Computed values

Formula	Symmetry	Method	Theoretical minimum direct band gap [eV]
BBaKO8P2	Cc	DFT-r2SCAN	6.13